DFT results

VGe3S8 (space group Immm)
functional: HSE06
remark: not the ground state; doubtful
volume of the unit cell (24 atoms): 461.5 Å³

ZrNb (space group P4/nmm)
functional: PBEsol
volume of the conventional unit cell: 79.19 Å³
number of atoms in the cell: 4

V3W6Mo2 (space group C2/m)
functional: r2SCAN
volume of the unit cell: 332.9 Å³
number of formula units Z: 2

Ca₂HfZrAs₄ (space group P2/m)
functional: HISS
unit cell volume: 183.3 Å³
number of formula units Z: 1

LiZrS₂ (space group R3m)
functional: PBE
unit cell volume (hexagonal axes, Z = 3): 219.1 Å³
volume per atom: 18.26 Å³

MnSc2HfSe6 (space group P63/mcm)
functional: r2SCAN+rVV10
volume of the conventional unit cell (20 atoms): 474.4 Å³

Ba2ZrTiO6 (space group Fm-3m)
functional: PET-OMat-S (machine-learned potential)
cell volume (40 atoms): 564.0 Å³

AlMoO4 (space group Cmmm)
functional: r2SCAN+U
unit-cell volume (Z = 2): 120.0 Å³

copper indium oxide (space group R3m)
functional: PBE
cell volume V (hexagonal axes): 171.7 Å³
number of formula units Z: 3

B2 YMg (space group Pm-3m)
functional: rSCAN
unit cell volume (2 atoms): 55.37 Å³
volume per atom: 27.69 Å³

LiF (space group Fm-3m)
functional: PBEsol
unit cell volume (8 atoms): 63.93 Å³

Sr₂N₂Cl (space group C2/c)
functional: PBEsol
unit-cell volume (20 atoms): 384.4 Å³

Au₇Ge (space group Fm-3m)
functional: LDA
cell volume: 537.0 Å³
number of formula units Z: 4

TaNbCCl2 (space group P3m1)
functional: r2SCAN+rVV10
unit cell volume: 84.70 Å³
number of formula units Z: 1

Hf₆O (space group P-31c)
functional: PBEsol
volume of the conventional unit cell: 264.6 Å³
number of atoms in the cell: 14
volume per atom: 18.90 Å³

FeTiAsSe₂ (space group P2₁/m)
functional: r2SCAN+rVV10
unit cell volume (Z = 4): 380.6 Å³
volume per atom: 19.03 Å³

Ti₄Co₃ (space group P6₃/m)
functional: MEAM (force field)
volume of the unit cell: 188.8 Å³
number of formula units Z: 2
volume per atom: 13.48 Å³

Mg3CdO4 (space group Pm-3m)
functional: PET-OMat-S (machine-learned potential)
conventional cell volume: 87.87 Å³
number of formula units Z: 1

SeS₅ (space group C2)
functional: PBE+D3(BJ)
unit cell volume (Z = 2): 286.5 Å³

Ag₃In₃TeSe₅ (space group Cm)
functional: r2SCAN
volume of the unit cell: 562.1 Å³
number of atoms in the cell: 24
volume per atom: 23.42 Å³

ScGaN2 (space group R-3m)
functional: PBE
unit cell volume (hexagonal axes, 12 atoms): 127.3 Å³

Pb₄ZnS₄Te (space group Imm2)
functional: r2SCANh
conventional cell volume (Z = 2): 667.1 Å³

CdI2-type silicon disulfide
functional: r2SCAN+rVV10
unit cell volume: 54.74 Å³
number of atoms in the cell: 3

CdSc₂S₄ (space group Fd-3m)
functional: PBEsol
cell volume V (56 atoms): 1218 Å³

Sr₂CaPt₇Al₂ (space group R-3m)
functional: r2SCAN
unit-cell volume (hexagonal axes, Z = 3): 681.1 Å³

GaAlN₂ (space group P-6m2)
functional: MACE-MPA-0 (machine-learned potential)
conventional cell volume: 42.66 Å³
number of formula units Z: 1

Ag₂Se₃ (space group Immm)
functional: AM05
cell volume (Z = 2): 222.1 Å³
volume per atom: 22.21 Å³

AgPSe₂ (space group R-3m)
functional: MACE-MPA-0 (machine-learned potential)
unit cell volume (hexagonal axes): 247.7 Å³
number of formula units Z: 3

Hf₃V₂In₃ (space group Immm)
functional: PBEsol
cell volume (Z = 2): 302.9 Å³
volume per atom: 18.93 Å³

Mn₃CuPtNi₇ (space group Pmmm)
functional: PBEsol
unit cell volume: 136.0 Å³
number of atoms in the cell: 12

TiGeSe (space group P4/nmm)
functional: BEEF-vdW
unit-cell volume (Z = 2): 104.9 Å³

AuAl₆Si₂ (space group P-62m)
functional: r2SCAN
unit cell volume (9 atoms): 148.9 Å³